DFT results

When VPt₃Zn₂ (P4/mmm) (biaxially strained by +1.6% in the (001) plane) is calculated with PBEsol+DMFT, the electronic heat capacity coefficient γ is 10.176 mJ/(mol K²).
We ran PBEsol+DMFT on Rh₃VAs₄ (Pm) and found that its electronic heat capacity coefficient γ is 27.680 mJ/(mol K²).
We ran PBEsol+DMFT on BaNi₃Li₂ (P6/mmm) (same cell size and shape as BaNi₃Zn₂) and found that its electronic heat capacity coefficient γ is 9.030 mJ/(mol K²).
We ran PBEsol+DMFT on Ta2RhAuCo2Cd2 (P-4m2) and found that its electronic heat capacity coefficient γ is 33.184 mJ/(mol K²).
When Ru2Cu7Al3 (I-4m2) (+3% biaxial strain in the (001) plane) is calculated with PBEsol+DMFT, the electronic heat capacity coefficient γ is 17.74 mJ/(mol K²).
When MnFe₆Al₅ (Cmmm) (-3% biaxial strain in (001), no Poisson relaxation) is calculated with PBEsol+DMFT, the electronic heat capacity coefficient γ is 126.0 mJ/(mol K²).
When TaNiSb (P6₃/mmc) is calculated with PBEsol+DMFT, the electronic heat capacity coefficient γ is 5.544 mJ/(mol K²).
When MgFe₂B₂ (I4/mmm) is calculated with PBEsol+DMFT (remark: not the ground state), the electronic heat capacity coefficient γ is 28.155 mJ/(mol K²).
We ran PBEsol+DMFT on Co₃Si (Pm3̄m) (biaxially strained by +0.75% in the (111) plane) and found that its electronic heat capacity coefficient γ is 33.440 mJ/(mol K²).
When MgRuCo₂C (P4/mmm) is calculated with PBEsol+DMFT, the electronic heat capacity coefficient γ is 28.995 mJ/(mol K²).
When TiCu2Ir (Fm-3m) is calculated with PBEsol+DMFT, the electronic heat capacity coefficient γ is 19.012 mJ/(mol K²).
When Sc3RuCu2 (P4/mmm) is calculated with PBEsol+DMFT, the electronic heat capacity coefficient γ is 9.426 mJ/(mol K²).
We ran PBEsol+DMFT on HfPd₂In (P4/mmm) and found that its electronic heat capacity coefficient γ is 4.740 mJ/(mol K²).
We ran PBEsol+DMFT on ZrIrCo₄ (F4̄3m) (uniaxial strain ∥ [001]: +1%) and found that its electronic heat capacity coefficient γ is 95.28 mJ/(mol K²).
When FeNi3S4 (P-43m) (+3% biaxial strain in the (001) plane) is calculated with PBEsol+DMFT, the electronic heat capacity coefficient γ is 29.096 mJ/(mol K²).
We ran PBEsol+DMFT on Zr₂MoSe₃Te₃ (P3m1) and found that its electronic heat capacity coefficient γ is 8.073 mJ/(mol K²).